HSE06 predicts that PdBaSbO6(11-20) [P312] (10.5 Å slab) (remark: doubtful: it includes the strain energy of another functional's geometry) has a γ_surf of 0.82 J/m².
r²SCAN gives Sn3Sb2As(100) [I4/mmm] (8.5 Å slab) a γ_surf of 0.36 J/m².
rev-vdW-DF2 predicts that the (010) surface of Sc5MoN6 [C2/m] (9.3 Å film) (remark: doubtful: it includes the strain energy of another functional's geometry) has a γ_surf of 2.81 J/m².
r²SCAN predicts that Ru2BaO4(101) [Pmmn] (remark: may be polar) has a γ_surf of 0.98 J/m².
N12 predicts that BiRh6Mg5(010) [Cmmm] (19.8 Å slab) (remark: doubtful: it includes the strain energy of another functional's geometry) has a γ_surf of 1.81 J/m².
PET-MAD-S 1.6 (machine-learned potential) predicts that Mo6Ta2Ti(11-20) [P-31m] (7.7 Å slab) has a γ_surf of 3.12 J/m².
r²SCAN gives X1-lanthanum oxyorthosilicate(10-1) a γ_surf of 0.77 J/m².
PET-MAD-S 1.6 (machine-learned potential) predicts that body-centered cubic sodium(111) (19.3 Å slab) has a γ_surf of 0.29 J/m². As measured, Na (Im-3m) has a mean surface energy of 0.28 J/m².
r²SCAN gives Ga4Ti5(10-11) [P63/mcm] a γ_surf of 1.78 J/m².
HSE06 gives AuPd2Pt(10-10) [R-3m] (8.0 Å slab) (remark: doubtful: it includes the strain energy of another functional's geometry) a γ_surf of 1.49 J/m².
HSE06 gives the (100) surface of Ta4Pt [I4/m] (3.5 Å film) (remark: doubtful: it includes the strain energy of another functional's geometry) a γ_surf of 2.49 J/m².
PET-OMAD-S (machine-learned potential) predicts that the (001) surface of AgInBi [Immm] (17.6 Å film) has a γ_surf of 0.74 J/m².
r²SCAN gives Si3P4(100) [I-42m] a γ_surf of 0.96 J/m².
r²SCAN+rVV10 gives ordered Hg0.25Cd0.75S(100) [P-43m] a γ_surf of 0.53 J/m².
r²SCAN gives FeMnSi2(210) [P21] a γ_surf of 1.91 J/m².
r²SCAN+rVV10 gives the (22-1) surface of Rb3GdBr6 [C2] a γ_surf of 0.19 J/m².
r²SCAN predicts that the (01-1) surface of La8LuSc7SbAsSe12S8Br2 [P1] has a γ_surf of 0.63 J/m².
r²SCAN+rVV10 predicts that ordered Cd0.5Zn0.5Br2(100) [I41cd] has a γ_surf of 0.24 J/m².
r²SCAN gives ZrMgSb2O8(100) [Immm] a γ_surf of 0.80 J/m².
r²SCAN+rVV10 gives In2TeSe4(101) [I4/m] (Se termination above In) a γ_surf of 0.46 J/m².
r²SCAN gives ordered Ba0.5Sr0.5As(11-21) [P-62m] (remark: may be polar) a γ_surf of 0.71 J/m².
r²SCAN gives rocksalt tantalum monocarbide(100) [Fm-3m] a γ_surf of 1.68 J/m². In experiments on TaC (phase not stated), the mean surface energy is 1.29 J/m² (1373 K).
r²SCAN gives ZrHfPb2O6(10-14) [R3] a γ_surf of 1.18 J/m².
r²SCAN gives PbRh2Ba2(11-3) [C2/c] a γ_surf of 0.61 J/m².